DFT results

Ta2CaO6 (C2/m); DFT-r2SCAN; shear modulus 56.6 GPa; Young's modulus 145 GPa; Poisson ratio 0.28; density 6.68 g/cm³; hydrostatic bulk modulus 103 GPa; universal anisotropy index 0.90
CoHf5As3 (Pnma); DFT-r2SCAN; shear modulus 84.6 GPa; Young's modulus 213 GPa; Poisson ratio 0.26; density 11.8 g/cm³; hydrostatic bulk modulus 148 GPa; universal anisotropy index 0.21
Ga4ScCa3 (P4/mmm); DFT-r2SCAN; shear modulus 29.5 GPa; Young's modulus 73.8 GPa; Poisson ratio 0.25; density 4.06 g/cm³; hydrostatic bulk modulus 49.4 GPa; universal anisotropy index 2.7
C17H9Cl2NO3Pb (P-1); r2SCAN+rVV10; shear modulus 5.0 GPa; Young's modulus 13.5 GPa; Poisson ratio 0.34; density 2.48 g/cm³; hydrostatic bulk modulus 11.9 GPa; universal anisotropy index 4.5
Ni12Ga3Sn (Im-3m); DFT-r2SCAN; shear modulus 88 GPa; Young's modulus 231 GPa
Ag2BaGeTeSe3 (P1); r2SCAN+rVV10; shear modulus 14.5 GPa; Young's modulus 38.2 GPa; Poisson ratio 0.32; density 5.93 g/cm³; hydrostatic bulk modulus 31.7 GPa; universal anisotropy index 0.94
O'3-MnNaO2; r2SCAN+U+rVV10; shear modulus 73 GPa; Young's modulus 180 GPa
Ta4Co8CuAl3 (Pm-3m); DFT-r2SCAN; shear modulus 113 GPa; Young's modulus 286 GPa